DFT results

trigonal Ba1 O2 Rb2 (#164) | r²SCAN | volume of the conventional unit cell (5 atoms): 128.8 Å³
orthorhombic Ge2 Si1 (#44) | optB88-vdW | volume of the conventional unit cell (Z = 4): 274.4 Å³
rock-salt silver monofluoride (#225) | r2SCAN-L | volume of the conventional unit cell (8 atoms): 121.1 Å³
cubic Cu3 Li1 (#221) | optB86b-vdW | volume of the conventional unit cell: 47.13 Å³ | number of atoms in the cell: 4
orthorhombic Co1 Ge1 V1 (#62) | GGA-PBEsol | volume of the conventional unit cell (Z = 4): 149.3 Å³
monoclinic thallium(I) molybdate (#5) | r²SCAN | volume of the conventional unit cell: 546.3 Å³ | number of atoms in the cell: 28
alpha-quartz silicon dioxide | r2SCAN+rVV10 | volume of the conventional unit cell (Z = 3): 110.4 Å³
tetragonal O8 Ti1 V6 (#121) | r2SCAN+U | volume of the conventional unit cell (30 atoms): 316.2 Å³ | volume per atom: 10.54 Å³
orthorhombic Ge2 Sc1 Y1 (#38) | SevenNet-0 (machine-learned potential) | volume of the conventional unit cell: 169.6 Å³ | number of formula units Z: 2
rhombohedral Hf3 N8 Sn3 (#166) | GGA-PBEsol | volume of the conventional unit cell (hexagonal axes): 551.5 Å³ | number of formula units Z: 3
cesium silver antimony chloride double perovskite (#225) | vdW-DF | volume of the conventional unit cell: 1306 Å³ | number of formula units Z: 4
BSiSbN4 (R3) | HSE | volume of the conventional unit cell (hexagonal axes, Z = 3): 304.4 Å³
Mn2Ta2O7 (C2/m) | HSE (remark: not the ground state) | volume of the conventional unit cell (22 atoms): 316.8 Å³
Ti5Cu3 (Im-3m) | r²SCAN | volume of the conventional unit cell: 236.3 Å³ | number of atoms in the cell: 16 | volume per atom: 14.77 Å³
cubic samarium disilicate (#227) | r²SCAN | volume of the conventional unit cell: 934.6 Å³ | number of formula units Z: 8
Ge3S2Se4 (P-3m1) | DFT-LDA | volume of the conventional unit cell (9 atoms): 185.5 Å³ | volume per atom: 20.61 Å³
rhombohedral I6 Ti1 Zn1 (#148) | PET-MAD-S 1.6 (machine-learned potential) | volume of the conventional unit cell (hexagonal axes): 811.3 Å³ | number of atoms in the cell: 24
Pt2SSe3 (P2/m) | r2SCAN+D3(BJ) | volume of the conventional unit cell (12 atoms): 247.0 Å³
tetragonal F1 Na1 Nb4 O5 (#123) | GGA-PBEsol | volume of the conventional unit cell (Z = 1): 140.3 Å³
trigonal ordered HgSe0.5Te0.5 (#156) | SevenNet-0 (machine-learned potential) | volume of the conventional unit cell (4 atoms): 136.0 Å³
Ta2HfC2Si (I4mm) | r²SCAN | volume of the conventional unit cell: 174.0 Å³ | number of atoms in the cell: 12 | volume per atom: 14.50 Å³
fluorite-type strontium chloride | GGA-PBEsol | volume of the conventional unit cell (Z = 4): 329.8 Å³
SnSi3O8 (Cmmm) | GGA-PBEsol | volume of the conventional unit cell: 215.6 Å³ | number of formula units Z: 2
hexagonal La3 Sn1 (#194) | r2SCAN+rVV10 | volume of the conventional unit cell: 252.6 Å³ | number of atoms in the cell: 8